First-principles data

Compound; Space group; Theory; Result
La4Sr3Se8; C2/m, #12; r²SCAN+rVV10; "E_hull 69 meV/atom; atomization energy per atom 5.24 eV/atom; DOS(EF) 0.31 per eV per atom; bare Sommerfeld coefficient 11.1 mJ/(mol K²); density 5.22 g cm⁻³"
Ca5Mg2Zn2Ga; P4/mbm; r²SCAN; "E_hull 106 meV/atom; atomization energy per atom 2.12 eV/atom; DOS(EF) 0.72 per eV per atom; bare Sommerfeld coefficient 17.1 mJ/(mol K²); density 2.63 g cm⁻³"
Rh6NbMg5; Cmmm, #65; r²SCAN; "E_hull 0.0 meV/atom; atomization energy per atom 4.56 eV/atom; DOS(EF) 0.39 per eV per atom; bare Sommerfeld coefficient 11.2 mJ/(mol K²); density 7.72 g cm⁻³"
YbTe3O8; P-1, #2; r²SCAN; "E_hull 47 meV/atom; atomization energy per atom 4.19 eV/atom; DOS(EF) 0.46 per eV per atom; bare Sommerfeld coefficient 13.0 mJ/(mol K²); density 7.04 g cm⁻³; spin-orbit-corrected formation energy per atom -1.550 eV/atom"